[r2SCAN] V₂IrC in R3m: volume = 11.4 Å³/atom
[HSE06+D3] Mo₃Po₂S₄ in Cmcm: net moment = 0.00 μB/atom
[SG4] Sr₂Pt₃Zn₆(101̄0) surface in P6̄2m, 13.3 Å film (remark: doubtful: it includes the strain energy of another functional's geometry): surface energy = 0.98 J/m2
[r²SCAN+rVV10] RbCaInCl₆ in P3̄1c: volume = 31.5 Å³/atom
[r²SCAN+U shifted to the HSE06 gap] BaAg₂MnV₂O₈ in P3̄: onset of direct absorption at 1 per μm = 3.58 eV, computed onset above band gap = 0.11 eV, onset of direct absorption at 10 per μm = 3.71 eV, direct absorption at 589 nm = 0.00 per μm, efficiency of an ideal solar cell 0.5 μm thick by direct absorption = 0.9 %
[PBEsol] CdHfN₂ in I4₁/amd: bulk modulus = 187 GPa
[r2SCAN] ZrInAl₂ in P4/mmm: mean Bader charge (Zr) = 0.95 e, mean Bader charge (In) = -0.81 e, mean Bader charge (Al) = -0.07 e
[r2SCAN] Ca₃Pt₄Si₂(010) surface in C2/m, 6.4 Å film: work function = 3.29 eV
[r2SCAN] Hf₃MoZn₂ in Cmmm: wavelength (dip in reflectance) = 630 nm, reflectance (dip in reflectance) = 48 %
[r2SCAN] La3Ni3Zn in Cmcm, dilute Nb solute (remark: it replaces Zn; with a chemical potential of -0.55 eV for the replaced atom): heat of solution from its element = 1.13 eV
[r²SCAN+U+rVV10 shifted to the HSE06 gap] NaCo₂(SO₃)₂(OH)·H₂O in P1̄: onset of direct absorption at 1 per μm = 4.79 eV, computed onset above band gap = 0.30 eV, onset of direct absorption at 10 per μm = 6.51 eV, direct absorption at 589 nm = 0.00 per μm, efficiency of an ideal solar cell 0.5 μm thick by direct absorption = 0.0 %
[r2SCAN] GeO₂ in P6₃22: energy above hull = 114 meV/atom, cohesive energy = 4.89 eV/atom, density = 3.31 g/cm³; vs experimental value: GeO2 (phase not stated): density 4.228 g/cm³ (given as specific gravity); GeO2 (tetragonal, P42/mnm): cohesive energy 4.9919 eV per atom (0 K)
[r²SCAN shifted to the HSE06 gap] alpha-TeO₂ in P4₁2₁2: refractive index at 589 nm (across c) = 2.25, refractive index at 589 nm (along c) = 2.37; vs experimental value: refractive index 2.2585 (paratellurite, at 632.8 nm, in the basal plane, 298 K), refractive index 2.412 (single crystal, at 633 nm, along c)
[r²SCAN+U+rVV10 shifted to the HSE06 gap] FeTa₂F₁₂ in P1̄: refractive index at 589 nm (at 34° from c) = 1.58, refractive index at 589 nm (at 28° from a) = 1.60, refractive index at 589 nm (at 14° from b) = 1.61
[HSE06] C₆H₁₈N₂O₆S₂Zn in C2/c: computed least direct gap = 6.36 eV, computed band gap with spin-orbit coupling = 6.35 eV
[PBE+D3] EuIr2Si2 in I4/mmm (remark: in its own antiferromagnetic order): net moment = 0.00 μB/atom
[r²SCAN shifted to the HSE06 gap] Cu₂ZnSnSe₃S in P1: refractive index at 589 nm (nearly perpendicular to the ab plane) = 3.52, refractive index at 589 nm (at 38° from a) = 3.89, refractive index at 589 nm (at 38° from b) = 3.91
[r²SCAN+U] BaZnWF₇ in P2₁/c: quadrupole coupling size (Zn) = 11.4 MHz, highest NQR line (Zn) = 3.33 MHz, field gradient Vzz (W) = -4.20 ×10²¹ V/m², field gradient's asymmetry (W) = 0.77
[r²SCAN with spin–orbit coupling] Rb₂CuMgCl₅ in Cmc2₁: r2SCAN gap with the coupling = 2.54 eV
[HSE06] SCl₂ in P2₁2₁2₁: computed least direct gap = 3.31 eV, computed band gap with spin-orbit coupling = 3.25 eV
[LAK] InMn2Rh3 in P4/mmm: computed band gap = 0.00 eV
[r2SCAN] Y₃AsS₂(100) surface in Immm, 3.9 Å film: mean distance to the nearest neighbour = 2.634 Å, distance between the film's outermost nuclei = 2.507 Å, shortest distance between two atoms = 2.614 Å
[r2SCAN] Ti4Ir7Si6 in Im-3m, Sc substituting for Ti, 1 in 8: density of states within about 0.4 eV of the Fermi level = 0.427 states/eV per atom
[r2SCAN] YCu₂Sn₂ in P2₁/m: resistivity times mean free path along worst axis = 22.2 ×10⁻¹⁶ Ω m²
[r²SCAN with HSE06 band edges] NiAl/6H-SiC(0001̄) Schottky junction (remark: this method failed its lab check): electron barrier = 1.07 eV, hole barrier = 1.84 eV; vs experimental value: NiAl on SiC (6H): Schottky barrier for holes 1.37 eV (p-type, I-V)
[r2SCAN] TaNb₂Mo₃ in P4/mmm: permittivity at 633 nm (ε1) = -3.4, permittivity at 633 nm (ε2) = 18
[r2SCAN] Ba3Sn5 in Cmcm, neutral Ba vacancy, site 8e at 0.29 0 0, Ba-rich: defect formation energy = 2.87 eV
[r2SCAN] SnReSe4 in C2/m: density of states within about 0.2 eV of the Fermi level = 0.415 states/eV per atom, spin polarisation near the Fermi level = 36.25 %, largest spin moment on one atom = 1.867 μB
[r²SCAN+U] Mg₂MnO₄ in P4₁22: net moment = 0.43 μB/atom
[r2SCAN] Ta₅Nb₅Mo₂ in C2/m: shear modulus = 40 GPa, Young's modulus = 112 GPa
[HSE06] Rb₆Ba₂CaI₁₂ in R3̄: computed least direct gap = 4.63 eV
[r2SCAN] Rb₃Ag₂O₄ in Cmcm: field gradient Vzz (O) = -10.4 ×10²¹ V/m², field gradient's asymmetry (O) = 0.79, quadrupole coupling size (O) = 6.44 MHz, highest NQR line (O) = 1.76 MHz